| crystal | symmetry | theory | result |
|---|---|---|---|
| Sr5Ca3Mn5Ti3O24 | P1 | r2SCAN+U shifted to the HSE06 gap | refractive index at 589 nm for light polarized almost perpendicular to the bc plane 2.63; n (λ = 589 nm, E nearly ⊥ ab) 2.71; 589 nm refractive index along an indicatrix axis inclined at 5° to b 2.72 |
| NaAmP2S6 | P-1 | r2SCAN shifted to the HSE06 gap | 589 nm refractive index along an indicatrix axis inclined at 41° to a 2.16; 589 nm refractive index along an indicatrix axis inclined at 49° to a 2.34; 589 nm refractive index for polarization 37° off the c-axis 2.52 |
| NH₄CaBr₃ | #4 | r2SCAN+rVV10 shifted to the HSE06 gap | 589 nm refractive index for polarization 51° off the c-axis 1.77; refractive index along the b axis at 589 nm 1.79; 589 nm refractive index along an indicatrix axis inclined at 35° to a 1.79 |
| Tl2Ag2USe4 | C2/m | r2SCAN+rVV10 shifted to the HSE06 gap | 589 nm refractive index for polarization 22° off the c-axis 3.12; 589 nm refractive index along an indicatrix axis inclined at 28° to b 3.25; 589 nm refractive index along an indicatrix axis inclined at 30° to a 3.31 |